First-principles data

Task: estimate the HSE result for ErAgPb (space group No. 189).
Answer: a-axis electrical conductivity per relaxation time σ/τ of the undoped material at 300 K 31 ×10¹⁸ per Ω m s, a-axis electrical conductivity per relaxation time σ/τ of the undoped material at 600 K 31 ×10¹⁸ per Ω m s, a-axis electrical conductivity per relaxation time σ/τ of the undoped material at 900 K 32 ×10¹⁸ per Ω m s, c-axis electrical conductivity per relaxation time σ/τ of the undoped material at 300 K 78 ×10¹⁸ per Ω m s, c-axis electrical conductivity per relaxation time σ/τ of the undoped material at 600 K 83 ×10¹⁸ per Ω m s and c-axis electrical conductivity per relaxation time σ/τ of the undoped material at 900 K 90 ×10¹⁸ per Ω m s

Q: What does HSE06 + spin-orbit coupling give for CdZnGe2P4 (space group No. 82)?
A: The a-axis electrical conductivity per relaxation time σ/τ of the undoped material at 900 K is 9.5e-05 ×10¹⁸ per Ω m s and the c-axis electrical conductivity per relaxation time σ/τ of the undoped material at 900 K is 8.9e-05 ×10¹⁸ per Ω m s.

Task: estimate the HSE06 + spin-orbit coupling result for ZnGaAlTe3Se (space group P1).
Answer: electrical conductivity per relaxation time σ/τ of the undoped material in its most conductive direction at 900 K 3.7e-05 ×10¹⁸ per Ω m s, undoped conductivity-to-relaxation-time ratio in the second most conductive principal direction at 900 K 3.4e-05 ×10¹⁸ per Ω m s and undoped electrical conductivity over relaxation time along the third principal axis at 900 K 1.7e-05 ×10¹⁸ per Ω m s

Q: What does HSE06 + spin-orbit coupling give for LaMoN3 (space group No. 161)?
A: The 900 K conductivity-to-relaxation-time ratio (undoped) is 0.00014 ×10¹⁸ per Ω m s.

Task: estimate the r2SCAN + spin-orbit coupling result for CaLaON (space group P4/mmm) (remark: The undoped crystal's own electrons and holes change the coefficient by 10 μV/K or more up to 10¹⁹ per cm³ at 600 K and up to 10²⁰ at 900 K, and the second set's often at heavier doping and lower temperature too. Those values, of which some even have their sign reversed, hang on the gap, and on giving electrons and holes the same relaxation time. r2SCAN usually makes a gap too narrow. HSE06 gives these bands a gap of 0.90 eV).
Answer: 300 K conductivity-to-relaxation-time ratio (undoped) 0.0049 ×10¹⁸ per Ω m s, 600 K conductivity-to-relaxation-time ratio (undoped) 0.24 ×10¹⁸ per Ω m s and 900 K conductivity-to-relaxation-time ratio (undoped) 1.2 ×10¹⁸ per Ω m s

Task: estimate the r2SCAN + spin-orbit coupling result for Ag3SF (space group No. 146) (remark: The undoped crystal's own electrons and holes change the coefficient by 10 μV/K or more up to 10¹⁸ per cm³ at 600 K and up to 10¹⁹ at 900 K, and the second set's often at heavier doping and lower temperature too. Those values, of which some even have their sign reversed, hang on the gap, and on giving electrons and holes the same relaxation time. r2SCAN usually makes a gap too narrow. HSE06 gives these bands a gap of 1.43 eV).
Answer: 600 K conductivity-to-relaxation-time ratio (undoped) 0.012 ×10¹⁸ per Ω m s and 900 K conductivity-to-relaxation-time ratio (undoped) 0.18 ×10¹⁸ per Ω m s

Q: What does r2SCAN + spin-orbit coupling give for AuTe2I (space group No. 51) (remark: The undoped crystal's own electrons and holes change the coefficient by 10 μV/K or more up to 10²⁰ per cm³ at 300 K, up to 10²⁰ at 600 K and up to 10²⁰ at 900 K, and the second set's often at heavier doping and lower temperature too. Those values hang on the overlap, and on giving electrons and holes the same relaxation time. r2SCAN can close a real gap. HSE06 gives these bands no gap)?
A: The 300 K conductivity-to-relaxation-time ratio (undoped) is 23 ×10¹⁸ per Ω m s, the 600 K conductivity-to-relaxation-time ratio (undoped) is 26 ×10¹⁸ per Ω m s and the 900 K conductivity-to-relaxation-time ratio (undoped) is 29 ×10¹⁸ per Ω m s.

Q: What does r2SCAN + spin-orbit coupling give for Sr4BiNTe (space group No. 107) (remark: The undoped crystal's own electrons and holes change the coefficient by 10 μV/K or more up to 10¹⁸ per cm³ at 900 K, and the second set's often at heavier doping and lower temperature too. Those values hang on the gap, and on giving electrons and holes the same relaxation time. r2SCAN usually makes a gap too narrow. HSE06 gives these bands a gap of 0.94 eV)?
A: The 600 K conductivity-to-relaxation-time ratio (undoped) is 0.0028 ×10¹⁸ per Ω m s and the 900 K conductivity-to-relaxation-time ratio (undoped) is 0.054 ×10¹⁸ per Ω m s.

Task: estimate the HSE result for PrAuSn (space group No. 186).
Answer: a-axis electrical conductivity per relaxation time σ/τ of the undoped material at 300 K 53 ×10¹⁸ per Ω m s, a-axis electrical conductivity per relaxation time σ/τ of the undoped material at 600 K 57 ×10¹⁸ per Ω m s, a-axis electrical conductivity per relaxation time σ/τ of the undoped material at 900 K 63 ×10¹⁸ per Ω m s, c-axis electrical conductivity per relaxation time σ/τ of the undoped material at 300 K 18 ×10¹⁸ per Ω m s, c-axis electrical conductivity per relaxation time σ/τ of the undoped material at 600 K 20 ×10¹⁸ per Ω m s and c-axis electrical conductivity per relaxation time σ/τ of the undoped material at 900 K 24 ×10¹⁸ per Ω m s

Q: What does HSE06 + spin-orbit coupling give for SrYCuTe2Se (space group No. 63)?
A: The a-axis electrical conductivity per relaxation time σ/τ of the undoped material at 600 K is 0.00010 ×10¹⁸ per Ω m s, the a-axis electrical conductivity per relaxation time σ/τ of the undoped material at 900 K is 0.0072 ×10¹⁸ per Ω m s, the undoped conductivity σ along lattice vector b divided by scattering time τ at 600 K is 5.9e-05 ×10¹⁸ per Ω m s, the undoped conductivity σ along lattice vector b divided by scattering time τ at 900 K is 0.0042 ×10¹⁸ per Ω m s, the c-axis electrical conductivity per relaxation time σ/τ of the undoped material at 600 K is 4.1e-05 ×10¹⁸ per Ω m s and the c-axis electrical conductivity per relaxation time σ/τ of the undoped material at 900 K is 0.0026 ×10¹⁸ per Ω m s.

Q: What does HSE06 + spin-orbit coupling give for HfZr2Se6 (space group No. 164)?
A: The a-axis electrical conductivity per relaxation time σ/τ of the undoped material at 600 K is 0.0044 ×10¹⁸ per Ω m s and the a-axis electrical conductivity per relaxation time σ/τ of the undoped material at 900 K is 0.12 ×10¹⁸ per Ω m s.

Task: estimate the r2SCAN + spin-orbit coupling result for Sr2Sb2O2S3 (space group No. 12).
Answer: electrical conductivity per relaxation time σ/τ of the undoped material in its most conductive direction at 600 K 4.1e-05 ×10¹⁸ per Ω m s, electrical conductivity per relaxation time σ/τ of the undoped material in its most conductive direction at 900 K 0.0054 ×10¹⁸ per Ω m s, undoped conductivity-to-relaxation-time ratio in the second most conductive principal direction at 600 K 2.8e-05 ×10¹⁸ per Ω m s, undoped conductivity-to-relaxation-time ratio in the second most conductive principal direction at 900 K 0.0036 ×10¹⁸ per Ω m s, undoped electrical conductivity over relaxation time along the third principal axis at 600 K 3e-06 ×10¹⁸ per Ω m s and undoped electrical conductivity over relaxation time along the third principal axis at 900 K 0.00036 ×10¹⁸ per Ω m s